First-principles data

We ran HSE06+SOC on AuTe2I (Pmma) and found that its intrinsic Seebeck coefficient at 300 K is 5 uV/K, its intrinsic Seebeck coefficient at 600 K is 14 uV/K and its intrinsic Seebeck coefficient at 900 K is 18 uV/K.
We ran r2SCAN+SOC on tantalum ruthenium boride (Ta3Ru5B2) (P4/mbm) (remark: The undoped crystal's own electrons and holes change the coefficient by 10 μV/K or more up to 10²¹ per cm³ at 300 K, up to 10²¹ at 600 K and up to 10²¹ at 900 K, and the second set's often at heavier doping and lower temperature too. Those values, of which some even have their sign reversed, hang on the overlap, and on giving electrons and holes the same relaxation time. r2SCAN can close a real gap. HSE06 gives these bands no gap) and found that its intrinsic a-axis thermopower at 300 K is 21 uV/K, its intrinsic a-axis thermopower at 600 K is 47 uV/K, its intrinsic a-axis thermopower at 900 K is 63 uV/K, its thermoelectric power of the undoped crystal parallel to the c axis at 300 K is -4 uV/K, its thermoelectric power of the undoped crystal parallel to the c axis at 600 K is -9 uV/K and its thermoelectric power of the undoped crystal parallel to the c axis at 900 K is -13 uV/K.
We ran r2SCAN+SOC on HoMgIn intermetallic (P-62m) (remark: The undoped crystal's own electrons and holes change the coefficient by 10 μV/K or more up to 10²⁰ per cm³ at 300 K, up to 10²¹ at 600 K and up to 10²¹ at 900 K, and the second set's often at heavier doping and lower temperature too. Those values, of which some even have their sign reversed, hang on the overlap, and on giving electrons and holes the same relaxation time. r2SCAN can close a real gap. In the DFT code and without spin-orbit coupling, HSE06 gives these bands no gap) and found that its intrinsic a-axis thermopower at 300 K is -6 uV/K, its intrinsic a-axis thermopower at 600 K is -15 uV/K, its intrinsic a-axis thermopower at 900 K is -20 uV/K, its thermoelectric power of the undoped crystal parallel to the c axis at 300 K is -21 uV/K, its thermoelectric power of the undoped crystal parallel to the c axis at 600 K is -36 uV/K and its thermoelectric power of the undoped crystal parallel to the c axis at 900 K is -35 uV/K.
When hafnium iridium boride (HfIr3B4) (P63/m) is calculated with HSE06+SOC, the intrinsic Seebeck coefficient at 300 K is 8 uV/K, the intrinsic Seebeck coefficient at 600 K is 6 uV/K and the intrinsic Seebeck coefficient at 900 K is 2 uV/K.
When ordered GeTe0.5S0.5 (P21/m) is calculated with r2SCAN+SOC (remark: The undoped crystal's own electrons and holes change the coefficient by 10 μV/K or more up to 10¹⁸ per cm³ at 600 K and up to 10¹⁹ at 900 K, and the second set's often at heavier doping and lower temperature too. Those values hang on the gap, and on giving electrons and holes the same relaxation time. r2SCAN usually makes a gap too narrow. HSE06 gives these bands a gap of 0.83 eV), the intrinsic Seebeck coefficient at 300 K is 299 uV/K, the intrinsic Seebeck coefficient at 600 K is 194 uV/K and the intrinsic Seebeck coefficient at 900 K is 142 uV/K.
When FeSi (Pm-3m) is calculated with r2SCAN+SOC (remark: The undoped crystal's own electrons and holes change the coefficient by 10 μV/K or more up to 10²¹ per cm³ at 300 K, up to 10²¹ at 600 K and up to 10²¹ at 900 K, and the second set's often at heavier doping and lower temperature too. Those values hang on the overlap, and on giving electrons and holes the same relaxation time), the intrinsic Seebeck coefficient at 300 K is 17 uV/K, the intrinsic Seebeck coefficient at 600 K is 21 uV/K and the intrinsic Seebeck coefficient at 900 K is 22 uV/K.
We ran r2SCAN+SOC on β-silver metavanadate (Cm) (remark: The holes are so heavy that they may hop rather than move in bands, which the calculation assumes) and found that its thermoelectric power of the undoped crystal along its lowest-resistivity direction at 900 K is -540 uV/K.
When half-Heusler TiIrAs (F-43m) is calculated with HSE06+SOC, the intrinsic Seebeck coefficient at 900 K is -182 uV/K.
When silver niobate (Cmcm) is calculated with r2SCAN+SOC (remark: The undoped crystal's own electrons and holes change the coefficient by 10 μV/K or more up to 10¹⁸ per cm³ at 900 K, and the second set's often at heavier doping and lower temperature too. Those values hang on the gap, and on giving electrons and holes the same relaxation time. r2SCAN usually makes a gap too narrow. HSE06 gives these bands a gap of 2.36 eV), the intrinsic Seebeck coefficient at 900 K is -764 uV/K.
We ran r2SCAN+SOC on Sb2Se2S (R3m) (remark: The undoped crystal's own electrons and holes change the coefficient by 10 μV/K or more up to 10¹⁸ per cm³ at 600 K and up to 10¹⁹ at 900 K, and the second set's often at heavier doping and lower temperature too. Those values hang on the gap, and on giving electrons and holes the same relaxation time. r2SCAN usually makes a gap too narrow. HSE06 gives these bands a gap of 0.55 eV) and found that its intrinsic a-axis thermopower at 600 K is -95 uV/K, its intrinsic a-axis thermopower at 900 K is -61 uV/K, its thermoelectric power of the undoped crystal parallel to the c axis at 600 K is 387 uV/K and its thermoelectric power of the undoped crystal parallel to the c axis at 900 K is 347 uV/K.
When yttrium indium hafnium selenide (Y3In3HfSe8) (R-3m) is calculated with HSE06+SOC, the intrinsic a-axis thermopower at 300 K is -126 uV/K, the intrinsic a-axis thermopower at 600 K is -80 uV/K, the intrinsic a-axis thermopower at 900 K is -56 uV/K, the thermoelectric power of the undoped crystal parallel to the c axis at 300 K is 1086 uV/K, the thermoelectric power of the undoped crystal parallel to the c axis at 600 K is 613 uV/K and the thermoelectric power of the undoped crystal parallel to the c axis at 900 K is 454 uV/K.
We ran r2SCAN+SOC on AlSnSe (R-3m) (remark: The undoped crystal's own electrons and holes change the coefficient by 10 μV/K or more up to 10²⁰ per cm³ at 300 K, up to 10²⁰ at 600 K and up to 10²¹ at 900 K, and the second set's often at heavier doping and lower temperature too. Those values, of which some even have their sign reversed, hang on the overlap, and on giving electrons and holes the same relaxation time. r2SCAN can close a real gap. HSE06 gives these bands no gap) and found that its intrinsic a-axis thermopower at 600 K is -18 uV/K, its intrinsic a-axis thermopower at 900 K is -32 uV/K, its thermoelectric power of the undoped crystal parallel to the c axis at 300 K is -27 uV/K, its thermoelectric power of the undoped crystal parallel to the c axis at 600 K is -68 uV/K and its thermoelectric power of the undoped crystal parallel to the c axis at 900 K is -102 uV/K.
When Cu2B2SeS3 (C2) is calculated with r2SCAN+SOC, the thermoelectric power of the undoped crystal along its lowest-resistivity direction at 900 K is -298 uV/K, the thermoelectric power of the undoped crystal along its second-best conducting axis at 900 K is -543 uV/K and the zero-doping Seebeck coefficient at 900 K in the third most conductive principal direction is -704 uV/K.
We ran HSE06+SOC on BaAu2SnS4 (I222) and found that its intrinsic a-axis thermopower at 900 K is -481 uV/K, its intrinsic S_bb(900 K) is 258 uV/K and its thermoelectric power of the undoped crystal parallel to the c axis at 900 K is 1 uV/K.
When ScNbPt2Sn2 intermetallic (Pmn21) is calculated with r2SCAN+SOC (remark: The undoped crystal's own electrons and holes change the coefficient by 10 μV/K or more up to 10¹⁸ per cm³ at 600 K and up to 10¹⁹ at 900 K, and the second set's often at heavier doping and lower temperature too. Those values, of which some even have their sign reversed, hang on the gap, and on giving electrons and holes the same relaxation time. HSE06 gives these bands a gap of 0.88 eV), the intrinsic a-axis thermopower at 300 K is 274 uV/K, the intrinsic a-axis thermopower at 600 K is 140 uV/K, the intrinsic a-axis thermopower at 900 K is 90 uV/K, the intrinsic S_bb(300 K) is -749 uV/K, the intrinsic S_bb(600 K) is -370 uV/K and the intrinsic S_bb(900 K) is -179 uV/K.
When AgAuS (P21/m) is calculated with r2SCAN+SOC (remark: The undoped crystal's own electrons and holes change the coefficient by 10 μV/K or more up to 10¹⁸ per cm³ at 600 K and up to 10¹⁹ at 900 K, and the second set's often at heavier doping and lower temperature too. Those values, of which some even have their sign reversed, hang on the gap, and on giving electrons and holes the same relaxation time. r2SCAN usually makes a gap too narrow. HSE06 gives these bands a gap of 0.75 eV), the zero-doping Seebeck coefficient at 300 K in the third most conductive principal direction is 163 uV/K, the zero-doping Seebeck coefficient at 600 K in the third most conductive principal direction is 153 uV/K and the zero-doping Seebeck coefficient at 900 K in the third most conductive principal direction is 135 uV/K.
When 2H-silver indium oxide (P63/mmc) is calculated with HSE06+SOC, the intrinsic Seebeck coefficient at 900 K is -558 uV/K.
We ran HSE06+SOC on ScGeSe3 (Cmc21) and found that its intrinsic a-axis thermopower at 300 K is 4 uV/K, its intrinsic a-axis thermopower at 600 K is 6 uV/K, its intrinsic a-axis thermopower at 900 K is 6 uV/K, its intrinsic S_bb(300 K) is 10 uV/K, its intrinsic S_bb(600 K) is 18 uV/K and its intrinsic S_bb(900 K) is 27 uV/K.
When ZnIn3AsSe4 (P1) is calculated with HSE06+SOC, the intrinsic Seebeck coefficient at 900 K is -595 uV/K.
When HgCd2O3 (R-3m) is calculated with HSE06+SOC, the intrinsic Seebeck coefficient at 900 K is -460 uV/K.
We ran r2SCAN+SOC on AuTe2Cl (Cmcm) (remark: The undoped crystal's own electrons and holes change the coefficient by 10 μV/K or more up to 10²⁰ per cm³ at 300 K, up to 10²⁰ at 600 K and up to 10²⁰ at 900 K, and the second set's often at heavier doping and lower temperature too. Those values, of which some even have their sign reversed, hang on the overlap, and on giving electrons and holes the same relaxation time. r2SCAN can close a real gap. HSE06 gives these bands no gap) and found that its intrinsic Seebeck coefficient at 300 K is -3 uV/K, its intrinsic Seebeck coefficient at 600 K is -4 uV/K and its intrinsic Seebeck coefficient at 900 K is -9 uV/K.
We ran r2SCAN+SOC on barium lanthanum silver selenide (Ba2LaAg5Se6) (C2/m) and found that its intrinsic Seebeck coefficient at 900 K is -339 uV/K.
We ran r2SCAN+SOC on silver tetraiodomercurate (I-4) and found that its intrinsic Seebeck coefficient at 900 K is -318 uV/K.
When NiO2 (R-3m) is calculated with r2SCAN+U+SOC (remark: The undoped crystal's own electrons and holes change the coefficient by 10 μV/K or more up to 10¹⁸ per cm³ at 900 K, and the second set's often at heavier doping and lower temperature too. Those values hang on the gap, and on giving electrons and holes the same relaxation time. HSE06 gives these bands a gap of 2.56 eV), the intrinsic Seebeck coefficient at 900 K is -477 uV/K.